{"compound": "C13H9N5O2", "space_group": "No. 2", "method": "r2SCAN+rVV10", "electron density-of-states effective mass [mₑ]": 4.9, "effective density of states for electrons at T = 300 K [per cm³]": 2.8e+20, "gap to the next-higher conduction band [eV]": 0.03, "effective mass of a hole (m*_h) [mₑ]": 3.9, "hole density-of-states effective mass [mₑ]": 7.6, "effective density of states in the valence band at 300 K [per cm³]": 5.3e+20}
{"compound": "C13H14CuN4O2S", "space_group": "No. 2", "method": "r2SCAN+rVV10", "electron density-of-states effective mass [mₑ]": 18, "effective density of states for electrons at T = 300 K [per cm³]": 2e+21, "spacing of the two lowest conduction bands in the spin channel of the CBM [eV]": 0.22, "effective mass of a hole (m*_h) [mₑ]": 3.5, "hole density-of-states effective mass [mₑ]": 4.7, "effective density of states in the valence band at 300 K [per cm³]": 2.5e+20}
{"compound": "LiFeV(PO4)2(OH)2", "space_group": "No. 1", "method": "r2SCAN+U", "electron density-of-states effective mass [mₑ]": 5.9, "effective density of states for electrons at T = 300 K [per cm³]": 3.6e+20, "spacing of the two lowest conduction bands in the spin channel of the CBM [eV]": 0.14, "effective mass of a hole (m*_h) [mₑ]": 9.0, "hole density-of-states effective mass [mₑ]": 7.0, "effective density of states in the valence band at 300 K [per cm³]": 4.6e+20}
{"compound": "Mg3MnTe4", "space_group": "No. 115", "method": "r2SCAN+rVV10", "electron density-of-states effective mass [mₑ]": 2.2, "effective density of states for electrons at T = 300 K [per cm³]": 8e+19, "spacing of the two lowest conduction bands in the spin channel of the CBM [eV]": 0.10, "effective mass of a hole (m*_h) [mₑ]": 2.0, "hole density-of-states effective mass [mₑ]": 4.0, "effective density of states in the valence band at 300 K [per cm³]": 2e+20}
{"compound": "AgHf(BO3)2", "space_group": "No. 15", "method": "r²SCAN", "electron density-of-states effective mass [mₑ]": 9.6, "effective density of states for electrons at T = 300 K [per cm³]": 7.5e+20, "spacing of the two lowest conduction bands in the spin channel of the CBM [eV]": 0.00, "effective mass of a hole (m*_h) [mₑ]": 4.5, "hole density-of-states effective mass [mₑ]": 5.0, "effective density of states in the valence band at 300 K [per cm³]": 2.8e+20}
{"compound": "SrNp(PO4)2", "space_group": "No. 64", "method": "r²SCAN", "electron density-of-states effective mass [mₑ]": 11, "effective density of states for electrons at T = 300 K [per cm³]": 9.5e+20, "spacing of the two lowest conduction bands in the spin channel of the CBM [eV]": 0.00, "hole density-of-states effective mass [mₑ]": 29, "effective density of states in the valence band at 300 K [per cm³]": 3.8e+21, "energy separation to the next valence band of the same spin [eV]": 0.00}
{"compound": "PaNF", "space_group": "No. 166", "method": "r²SCAN", "electron density-of-states effective mass [mₑ]": 20, "effective density of states for electrons at T = 300 K [per cm³]": 2.2e+21, "spacing of the two lowest conduction bands in the spin channel of the CBM [eV]": 0.05, "effective mass of a hole (m*_h) [mₑ]": 6.8, "hole density-of-states effective mass [mₑ]": 20, "effective density of states in the valence band at 300 K [per cm³]": 2.2e+21}
{"compound": "C24H48N2O2", "space_group": "P-1", "method": "r2SCAN+rVV10", "electron density-of-states effective mass [mₑ]": 2.9, "effective density of states for electrons at T = 300 K [per cm³]": 1.2e+20, "gap to the next-higher conduction band [eV]": 0.04, "hole density-of-states effective mass [mₑ]": 15, "effective density of states in the valence band at 300 K [per cm³]": 1.5e+21, "energy separation ΔE to the next valence band [eV]": 0.42}
{"compound": "Rb2HgZrCl6", "space_group": "No. 148", "method": "r2SCAN+rVV10", "electron density-of-states effective mass [mₑ]": 2.6, "effective density of states for electrons at T = 300 K [per cm³]": 1.1e+20, "gap to the next-higher conduction band [eV]": 0.14, "effective mass of a hole (m*_h) [mₑ]": 1.9, "hole density-of-states effective mass [mₑ]": 4.1, "effective density of states in the valence band at 300 K [per cm³]": 2.1e+20}
{"compound": "cubic Cu3B7O13Br boracite", "method": "r²SCAN", "electron density-of-states effective mass [mₑ]": 29, "effective density of states for electrons at T = 300 K [per cm³]": 3.8e+21, "spacing of the two lowest conduction bands in the spin channel of the CBM [eV]": 0.00, "effective mass of a hole (m*_h) [mₑ]": 1.9, "hole density-of-states effective mass [mₑ]": 8.5, "effective density of states in the valence band at 300 K [per cm³]": 6.3e+20}
{"compound": "Tl2SeBr2Cl4", "space_group": "No. 87", "method": "r2SCAN+rVV10", "electron density-of-states effective mass [mₑ]": 1.4, "effective density of states for electrons at T = 300 K [per cm³]": 3.9e+19, "gap to the next-higher conduction band [eV]": 1.07, "effective mass of a hole (m*_h) [mₑ]": 2.0, "hole density-of-states effective mass [mₑ]": 3.6, "effective density of states in the valence band at 300 K [per cm³]": 1.7e+20}
{"compound": "Bi4CdS7", "space_group": "Cm", "method": "r2SCAN+rVV10", "electron density-of-states effective mass [mₑ]": 0.63, "effective density of states for electrons at T = 300 K [per cm³]": 1.3e+19, "gap to the next-higher conduction band [eV]": 0.19, "effective mass of a hole (m*_h) [mₑ]": 0.63, "hole density-of-states effective mass [mₑ]": 1.1, "effective density of states in the valence band at 300 K [per cm³]": 3e+19}